DFT results

DFT (r2SCAN) run on Zr4Hf2Tl3N4 (P-6m2, hexagonal) finished: cell volume V = 213.7 Å³, number of atoms in the cell = 13